Computed values

Formula & Space group & Functional & Formation energy [eV per atom] \\
\hline
HgP2 & P-3m1 & r2SCAN+rVV10 & 0.04 \\